Sb2AsS2 [C2/m], Br on S's site, site 4i at 0.2 0 0.74, in the growth that favours it most by r2SCAN+rVV10 with HSE06 band edges (remark: further charges may be stable) → ΔEf(q = +1) with the Fermi energy at the VBM 0.19 eV, ΔEf(q = 0) with the Fermi energy at the VBM 0.83 eV
orthorhombic divanadium phosphide (V₂P) [No. 62] by r2SCAN meta-GGA → N(EF) 0.64 per eV per atom
rhombohedral BaCa₂Ag₂In₂ [No. 166] by r2SCAN meta-GGA → CIELAB lightness L* 82, colour parameter a* -2, b* 21, C* 21
orthorhombic PtOF₂ [No. 29], electrons as charge carriers by HSE06+SOC → maximum S²σ/τ at 300 K 6.1 ×10¹⁰ W/(m K² s), maximum S²σ/τ at 600 K 15 ×10¹⁰ W/(m K² s), maximum S²σ/τ at 900 K 29 ×10¹⁰ W/(m K² s)
monoclinic CrPSe₃S [No. 12] by r2SCAN+rVV10 and HSE06 → frequency of the highest polar LO mode 492 1/cm
tetragonal SrAgLiSi₂ [No. 119] by HSE06 hybrid DFT → near-Fermi-level density of states (DOS, window half-width ≈ 0.2 eV) 0.295 states/eV per atom, G_Hill 39.64 GPa, Young's modulus E in the Hill approximation 95.83 GPa, C11 103.1 GPa, C12 26.61 GPa, C13 35.96 GPa
orthorhombic KRb₃Cl₄F₄ [No. 38] by r2SCAN meta-GGA → low-frequency dielectric constant 8
tetragonal CdZn₄Se₅ [No. 119], electrons as charge carriers by r2SCAN+SOC → S (900 K, doping 1e+18 cm⁻³) -373 μV/K, S (900 K, doping 1e+19 cm⁻³) -189 μV/K, S (900 K, doping 1e+20 cm⁻³) -61 μV/K
triclinic NiFe₃V₂(PO₄)₆ [No. 1] by r2SCAN+U → electric field gradient Vzz at Ni 0.72 ×10²¹ V/m², asymmetry parameter of the electric field gradient at Ni 0.55, Ni NQCC (absolute value) 2.84 MHz, maximum nickel nuclear quadrupole resonance (NQR) frequency 1.49 MHz
orthorhombic FeCuZn [No. 57] by r2SCAN meta-GGA → ωp 4.66 eV, Fermi-surface rms average of vF 4.91 ×10⁵ m/s, ρ0λ product 12.1 ×10⁻¹⁶ Ω m², ωp,min 2.30 eV, max. plasma freq. 5.89 eV, ρλ along the most favorable axis 7.72 ×10⁻¹⁶ Ω m²
monoclinic Ba₂Ti₆O₁₁N₂ [No. 8] by r2SCAN meta-GGA → bulk modulus B 145 GPa
(311)-oriented ferrous aluminate spinel surface by r2SCAN meta-GGA (remark: may be polar) → surface energy γ 1.6 J m-2